Simulation summary

[r²SCAN] alpha-Al2O3 in R-3c, Cl on O's site next to Ga on Al's site: complex binding energy for Cl_O⁺ + Ga_Al⁰ ⇌ (Cl_O–Ga_Al)⁺ (isolated defects minus complex) = 0.16 eV
[HSE] HfSiO4 in I41/amd, Si on Hf's site next to a vacancy of Hf (remark: Si_Hf–v_Hf(-4) may not be converged; v_Hf(-4) may not be converged): complex binding energy for Fermi energy at mid-gap (isolated defects minus complex) = 3.28 eV, complex binding energy for Fermi energy at the conduction band edge (isolated defects minus complex) = -0.61 eV
[PBE0] HfZrO4 in Pc, Al on Zr's site next to interstitial H, an ordered alloy: complex binding energy for Al_Zr⁰ + Hᵢ⁺ ⇌ (Al_Zr–Hᵢ)⁺ (isolated defects minus complex) = 0.28 eV, complex binding energy for Al_Zr⁻ + Hᵢ⁺ ⇌ (Al_Zr–Hᵢ)⁰ (isolated defects minus complex) = 0.81 eV, complex binding energy for Al_Zr⁻ + Hᵢ⁻ ⇌ (Al_Zr–Hᵢ)²⁻ (isolated defects minus complex) = -0.01 eV
[HSE] CaF2 in Fm-3m, La on Ca's site next to Y on Ca's site (remark: the host may rearrange around La_Ca–Y_Ca(0); the host may rearrange around La_Ca(-1)): complex binding energy for La_Ca⁻ + Y_Ca⁺ ⇌ (La_Ca–Y_Ca)⁰ (isolated defects minus complex) = 0.97 eV
[r²SCAN] wurtzite gallium nitride, pair made of an indium atom occupying a gallium lattice site and a hydrogen interstitial: complex binding energy for In_Ga⁰ + Hᵢ⁺ ⇌ (In_Ga–Hᵢ)⁺ (isolated defects minus complex) = 0.17 eV, complex binding energy for In_Ga⁰ + Hᵢ⁻ ⇌ (In_Ga–Hᵢ)⁻ (isolated defects minus complex) = 0.17 eV
[HSE] baddeleyite (zirconia), pair made of a chlorine atom occupying an oxygen lattice site and a germanium atom occupying a zirconium lattice site: complex binding energy for Cl_O⁺ + Ge_Zr⁰ ⇌ (Cl_O–Ge_Zr)⁺ (isolated defects minus complex) = 1.30 eV, complex binding energy for Cl_O⁺ + Ge_Zr²⁻ ⇌ (Cl_O–Ge_Zr)⁻ (isolated defects minus complex) = 1.06 eV
[HSE] beta-gallium oxide, pair made of an indium atom occupying a gallium lattice site and a sulfur atom occupying an oxygen lattice site: complex binding energy for In_Ga⁰ + S_O²⁺ ⇌ (In_Ga–S_O)²⁺ (isolated defects minus complex) = -0.04 eV, complex binding energy for In_Ga⁰ + S_O⁰ ⇌ (In_Ga–S_O)⁰ (isolated defects minus complex) = -0.10 eV
[r²SCAN] β-silicon nitride, pair made of a magnesium atom occupying a silicon lattice site and a titanium atom occupying a silicon lattice site (remark: some electrons of Mg_Si–Ti_Si(-3) may be the host's own): complex binding energy for Mg_Si²⁻ + Ti_Si⁻ ⇌ (Mg_Si–Ti_Si)³⁻ (isolated defects minus complex) = -1.11 eV